Computed values

Ba3Ho2Cu2PtO10 (C2/m) by r2SCAN+U -> magnitude of the Cu spin magnetic moment with spin-orbit coupling, excluding 4f moments 0.67 Bohr magnetons
Cs2Ho2NpSe6 (C2/m) by r2SCAN+rVV10 -> magnitude of the Np spin magnetic moment with spin-orbit coupling, excluding 4f moments 2.91 Bohr magnetons
Pr2Mn3Sb4S12 (P-1) by r²SCAN -> magnitude of the Mn spin magnetic moment with spin-orbit coupling, excluding 4f moments 4.25 Bohr magnetons, net spin magnetisation M_spin of the non-4f electrons with SOC 0.07 μB per formula unit